DFT results

r2SCAN predicts that Rb3CoO2 (Pnma) has a heat capacity at constant volume (50 K) of 66.0 J/(mol K), a heat capacity at constant volume (100 K) of 104.4 J/(mol K), a heat capacity at constant volume (200 K) of 127.2 J/(mol K), a heat capacity at constant volume (298 K) of 136.2 J/(mol K), a heat capacity at constant volume (600 K) of 145.2 J/(mol K) and a heat capacity at constant volume (1000 K) of 148.2 J/(mol K).
r2SCAN+rVV10 gives Ge3F8 (P2_1/c) a heat capacity at constant volume (50 K) of 52 J/(mol K), a heat capacity at constant volume (100 K) of 117 J/(mol K), a heat capacity at constant volume (200 K) of 195 J/(mol K), a heat capacity at constant volume (298 K) of 230 J/(mol K), a heat capacity at constant volume (600 K) of 262 J/(mol K) and a heat capacity at constant volume (1000 K) of 270 J/(mol K).
r2SCAN gives EuSnTeO6 (P312) a heat capacity at constant volume (50 K) of 34.2 J/(mol K), a heat capacity at constant volume (100 K) of 75.6 J/(mol K), a heat capacity at constant volume (200 K) of 139.5 J/(mol K), a heat capacity at constant volume (298 K) of 174.6 J/(mol K), a heat capacity at constant volume (600 K) of 209.7 J/(mol K) and a heat capacity at constant volume (1000 K) of 218.7 J/(mol K).
r2SCAN gives scheelite-type EuVO4 a heat capacity at constant volume (50 K) of 18.0 J/(mol K), a heat capacity at constant volume (100 K) of 49.8 J/(mol K), a heat capacity at constant volume (200 K) of 91.2 J/(mol K), a heat capacity at constant volume (298 K) of 112.8 J/(mol K), a heat capacity at constant volume (600 K) of 137.4 J/(mol K) and a heat capacity at constant volume (1000 K) of 144.6 J/(mol K).